Formula & Symmetry & Functional & Spin moment per Eu atom [μB] \\
\hline
KEuSiS$_{4}$ & P2$_{1}$ & r2SCANh & 6.28 \\